Crystal	Case	Theory	Superconducting temperature with 0.05 holes per atom [K]	Superconducting temperature by anisotropic theory with 0.05 holes per atom [K]	Electron-phonon coupling λ with 0.05 holes per atom	Logarithmic mean energy of the phonons that couple with 0.05 holes per atom [meV]
chalcopyrite magnesium silicon arsenide	carriers: holes, per-atom: 0.05	GGA-PBEsol	2.9	3.2	0.57	15.3